When Li3DySe3 [R-3] is calculated with r²SCAN, the energy separation between the two highest valence bands is 0.08 eV.
We ran r²SCAN+rVV10 on RbAgCeCl6 [P-31c] and found that its energy separation between the two highest valence bands is 0.00 eV.
When K2TaO3F [I4mm] is calculated with r²SCAN, the energy separation between the two highest valence bands is 0.61 eV.
When Rb2PtAs2 [Cmcm] is calculated with r²SCAN+rVV10, the energy separation between the two highest valence bands is 0.71 eV.
When C20H10Cl2N2 [C2/c] is calculated with r²SCAN+rVV10, the energy separation between the two highest valence bands is 0.00 eV.
We ran r²SCAN on CaBi2O5 [C2/c] and found that its energy separation between the two highest valence bands is 0.00 eV.
We ran r²SCAN on potassium aluminum tungstate [P-3m1] and found that its energy separation between the two highest valence bands is 0.03 eV.
We ran r²SCAN on Li2Al2SeS3 [C2] and found that its energy separation between the two highest valence bands is 0.11 eV.
When Fr2PuO5 [P4/mmm] is calculated with r²SCAN+rVV10, the energy separation between the two highest valence bands is 0.00 eV.
We ran r²SCAN+rVV10 on C12H33F12N6NaO12Si2 [P-1] and found that its energy separation between the two highest valence bands is 0.13 eV.
We ran r²SCAN+rVV10 on Na3Nd2AcTe6 [C2/m] and found that its energy separation between the two highest valence bands is 0.00 eV.
When Fr2KTbI6 [Fm-3m] is calculated with r²SCAN+rVV10, the energy separation between the two highest valence bands is 0.00 eV.